Calculated properties

LDA+U run on PrNi₂In [Pmma] (remark: another spin order may be lower) finished: magnetic moment = 2.06 μB per formula unit
PBEsol+SOC run on Cs₂RuCl₆ [Fm3̄m] (remark: other calculations of this phase find no net moment) finished: total spin moment = 1.98 μB per formula unit